Simulation summary

PBEsol+DMFT gives cubic RuW (space group Pm-3m) (at the lattice parameters of TiRu) a γ of 13.406 mJ/(mol K²).
PBEsol+DMFT gives hexagonal CSbV$_2$ (space group P6$_3$/mmc) a γ of 13.112 mJ/(mol K²).
PBEsol+DMFT gives tetragonal Br$_2$I$_4$Rb$_2$V (space group I4/mmm) a γ of 86.796 mJ/(mol K²).
PBEsol+DMFT predicts that tetragonal GeVZr (space group P4/nmm) has a γ of 3.597 mJ/(mol K²).
PBEsol+DMFT gives trigonal Co$_2$P$_2$Zr (space group P-3m1) (+1% [11-20] uniaxial strain) a γ of 14.330 mJ/(mol K²).
PBEsol+DMFT predicts that a (101)-oriented film of AgTiZr (slab thickness of about 10 Å) has a γ of 11.472 mJ/(mol K²).
PBEsol+DMFT predicts that hexagonal As$_2$Hf$_6$V (10-10) (space group P-62m) (12.7 Å thick) has a γ of 23.877 mJ/(mol K²).
PBEsol+DMFT predicts that trigonal MoPt$_3$Se$_2$Te$_6$ (space group P3m1) has a γ of 11.12 mJ/(mol K²).